Computed values

r²SCAN run on Sc3NO3 in P21/m finished: volume of the unit cell (14 atoms) = 160.7 Å³
optB86b-vdW run on HIrO2 in Pnnm, orthorhombic finished: volume of the unit cell (8 atoms) = 67.84 Å³
r²SCAN+U run on Rb2MnCl6 in Fm-3m finished: volume of the unit cell (Z = 4) = 976.7 Å³
PBEsol run on Sc2O3 in R3m finished: volume of the unit cell (hexagonal axes, Z = 3) = 182.0 Å³